Crystal, Space group, System, Functional, Average in-plane stress (tensile positive) [GPa]
monoclinic La6AgAuO12, C2/m, -3% isotropic strain within the (001) plane, PBEsol, -8.341